{"formula": "GdRh2Be2", "sg": "#164", "xc": "DFT-PBE", "crystal density [g/cm³]": 7.81, "energy relative to competing phases [meV/atom]": 312, "cohesive energy Ec [eV atom⁻¹]": 4.82, "electronic density of states at the Fermi level N(EF) [per eV per atom]": 0.41}